First-principles data

Formula, Space group, Theory, Result
Li2SO4, Cmcm, DFT-r2SCAN, unit-cell volume 271.6 Å³; number of atoms in the cell 28; volume per atom 9.700 Å³
Nb5W4, I4/mmm, DFT-r2SCAN, unit-cell volume (18 atoms) 305.1 Å³